Mn$_2$CoSn [F$\bar{4}$3m], (110) surface plane, 8.4 Å film | DFT-PBEsol (remark: doubtful: the cells may be in different spin or electronic states, so their differences needn't come from the stated change) | density of states N(E) averaged over approximately E$_F$ ± 0.2 eV 0.728 states/eV per atom | spin polarization ratio near the Fermi energy -18.16 % | highest spin moment of any atom 3.740 μ_B
MoTaW$_4$ [Cmmm] | DFT-PBEsol | density of states N(E) averaged over approximately E$_F$ ± 0.2 eV 0.400 states/eV per atom | Voigt–Reuss–Hill shear modulus 139.2 GPa | Hill-averaged Young's modulus 361.3 GPa | ħω_p (directional average) 6.923 eV | bulk resistivity × MFP, directional mean 9.397 10⁻¹⁶ Ω m² | Voigt-Reuss-Hill Poisson ratio ν$_{VRH}$ 0.297
Ti$_2$Ag [I4/mmm] | r2SCAN+SOC | density of states N(E) averaged over approximately E$_F$ ± 0.2 eV 0.602 states/eV per atom | ⟨v$_F$⟩ 3.738 10⁵ m/s
BaIrRh$_2$In$_4$ [R$\bar{3}$m] | DFT-r2SCAN | density of states N(E) averaged over approximately E$_F$ ± 0.2 eV 0.513 states/eV per atom
Ti$_4$CP$_2$N [P$\bar{3}$m1] | DFT-HSE06 | density of states N(E) averaged over approximately E$_F$ ± 0.2 eV 0.341 states/eV per atom
Ba2Au2Zn [Immm] | TM | density of states N(E) averaged over approximately E$_F$ ± 0.2 eV 0.504 states/eV per atom
Sr4ZnIn [P4/mmm], +2.4% uniaxial strain along [001], other dimensions held | mBEEF | density of states N(E) averaged over approximately E$_F$ ± 0.2 eV 0.817 states/eV per atom
TaWCoAl$_6$ [P2] | DFT-PBEsol | density of states N(E) averaged over approximately E$_F$ ± 0.2 eV 0.496 states/eV per atom
Sr$_2$IrZnC [P4/mmm], on the lattice of Sr2IrAuC | DFT-HSE06 | density of states N(E) averaged over approximately E$_F$ ± 0.2 eV 0.425 states/eV per atom
RhMn$_3$Ag$_2$ [Amm2] | HISS (remark: not the ground state) | density of states N(E) averaged over approximately E$_F$ ± 0.2 eV 0.341 states/eV per atom | spin polarization ratio near the Fermi energy -29.18 % | highest spin moment of any atom 4.477 μ_B
Co$_7$Pd [P$\bar{6}$m2], +1% biaxial strain in the (10-10) plane | DFT-r2SCAN | density of states N(E) averaged over approximately E$_F$ ± 0.2 eV 0.783 states/eV per atom | spin polarization ratio near the Fermi energy -68.36 % | highest spin moment of any atom 1.904 μ_B
W4SiC2P [P-6m2], on the lattice of Nb4SiC2P | SCAN | density of states N(E) averaged over approximately E$_F$ ± 0.2 eV 0.517 states/eV per atom
MoPt$_3$Cu$_2$ [P4/mmm], +1% biaxial strain in the (001) plane, other dimensions held | DFT-r2SCAN | density of states N(E) averaged over approximately E$_F$ ± 0.2 eV 0.587 states/eV per atom | strain energy per atom 4.347 meV atom⁻¹ | average in-plane stress (tensile positive) 4.924 GPa
HfSn$_2$ [Cmcm] | DFT-HSE06 | density of states N(E) averaged over approximately E$_F$ ± 0.2 eV 0.296 states/eV per atom
CaMnIrGe2 [I-4m2] | DFT-HSE06 | density of states N(E) averaged over approximately E$_F$ ± 0.2 eV 0.340 states/eV per atom | spin polarization ratio near the Fermi energy 18.77 % | highest spin moment of any atom 3.820 μ_B
Cu$_3$Se$_2$ [R32], on the lattice of Pd3Se2 | DFT-PBEsol | density of states N(E) averaged over approximately E$_F$ ± 0.2 eV 0.982 states/eV per atom | ħω_p (directional average) 2.514 eV | in-plane Drude plasma frequency 2.468 eV | ħω_p,c 2.602 eV | bulk resistivity × MFP, directional mean 14.13 10⁻¹⁶ Ω m² | basal-plane ρλ 15.17 10⁻¹⁶ Ω m²
BaPdPt$_2$O$_6$ [Cmmm] | DFT-r2SCAN | density of states N(E) averaged over approximately E$_F$ ± 0.2 eV 0.192 states/eV per atom
ZrRuIrSi2 [I-4m2] | DFT-r2SCAN | density of states N(E) averaged over approximately E$_F$ ± 0.2 eV 0.384 states/eV per atom | ħω_p (directional average) 4.760 eV | in-plane Drude plasma frequency 4.202 eV | ħω_p,c 5.715 eV | bulk resistivity × MFP, directional mean 14.29 10⁻¹⁶ Ω m² | basal-plane ρλ 16.93 10⁻¹⁶ Ω m²
Ag$_2$ZnF$_5$ [Cmcm], (110) surface plane, 8.0 Å film | DFT-PBEsol | density of states N(E) averaged over approximately E$_F$ ± 0.2 eV 0.622 states/eV per atom
Hf$_2$Ti$_4$In$_3$ [C2/m] | HSEsol | density of states N(E) averaged over approximately E$_F$ ± 0.2 eV 0.500 states/eV per atom
Sc3Sb2Te [P-3m1] | AM05 | density of states N(E) averaged over approximately E$_F$ ± 0.2 eV 0.387 states/eV per atom
WCo4Al3 [I4/mmm] | r2SCAN+rVV10 | density of states N(E) averaged over approximately E$_F$ ± 0.2 eV 0.281 states/eV per atom | spin polarization ratio near the Fermi energy 83.35 % | highest spin moment of any atom 0.898 μ_B
TaWMo$_2$N$_4$ [P$\bar{3}$m1], at 6 GPa | DFT-r2SCAN | density of states N(E) averaged over approximately E$_F$ ± 0.2 eV 0.313 states/eV per atom
CaYAg$_2$Ga$_4$ [Amm2] | DFT-HSE06 | density of states N(E) averaged over approximately E$_F$ ± 0.2 eV 0.252 states/eV per atom